Simulation summary

| Compound | Symmetry | expt. | Functional | K_0 [GPa] |
|---|---|---|---|---|
| CaPb2SnTe4 | P4/mmm | - | DFT-HSE06 | 42 |
| Hf2N | Pnnm | - | DFT-r2SCAN | 200 |
| NiTe7O15 | P1 | - | r2SCAN+rVV10 | 33 |
| La4ThSbTe4 | I4/m | - | r2SCAN+rVV10 | 65 |
| ScTaNi2Pt4 | Pmm2 | - | DFT-r2SCAN | 218 |
| chalcopyrite ZnSnP2 | I-42d | bulk modulus 69.4 GPa (chalcopyrite, 298 K) | DFT-PBE | 65 |
| HfGeS2 | R-3m | - | PET-OMat-S (machine-learned potential) | 56 |
| LaMg11Ag | C2/m | - | DFT-r2SCAN | 43 |